Computed values

1. C5H6ClNO4S2 (space group P21/c): r2SCAN+rVV10 energy above the ground-state hull 211 meV/atom, atomisation energy per atom 4.52 eV atom⁻¹, ρ 1.79 g/cm3